Simulation summary

Task: estimate the r2SCAN meta-GGA result for Y12Co6Te in No. 204.
Answer: field gradient Vzz (Te) 0.00 ×10²¹ V/m²

Q: What does r²SCAN+rVV10 give for Ba6PTe2Br3 in No. 12?
A: The field gradient Vzz (P) is 0.84 ×10²¹ V/m², the field gradient's asymmetry (P) is 0.11, the field gradient Vzz (Te) is 3.48 ×10²¹ V/m² and the field gradient's asymmetry (Te) is 0.05.